Simulation summary

According to r2SCAN, YSc2Ag (P4mm) has a volume of the conventional unit cell (Z = 1) of 98.64 Å³.